DFT results

When kesterite SnZnCu₂S₄ is calculated with DD-r2SCANH with spin-orbit coupling, the excess of the least direct gap over the band gap by DD-r2SCANH is 0.00 eV.

When Al₉Mg₂Ca₃ (Immm) is calculated with r²SCAN, the resistivity times mean free path along worst axis is 22.4 ×10⁻¹⁶ Ω m².

When the RbPrSe₂(101̄1) (R3̄m)/CdS(110) (F4̄3m) interface is calculated with r2SCAN+rVV10 with HSE06 band edges (remark: 4f levels left out), the valence offset (film less substrate) is 0.55 eV and the conduction offset (film less substrate) is 0.95 eV.

When Ta₃Sb₂S₆ (P6₃/mcm) is calculated with r²SCAN, the reflectance (450 nm) is 34 %, the reflectance (550 nm) is 37 %, the reflectance (633 nm) is 39 % and the reflectance (650 nm) is 39 %.